Laboratory data

Experiments find that NbSi2 (CrSi2 type, P6222, 9 atoms per cell) has a volume of the unit cell of 131.9 Å³.